At the r²SCAN with independent particles and HSE06's gap level, Cu2 Ge1 Mg1 Te4 in I-42m shows a spread in the absorption edge across light polarizations of 0.02 eV, an electronic contribution to the relative permittivity at the independent-particle level of 10.72, a photovoltaic efficiency limit for an absorber thickness of 500 nm of 26.5 % and a linear absorption coefficient at a wavelength of 589 nm of 28.99 per μm.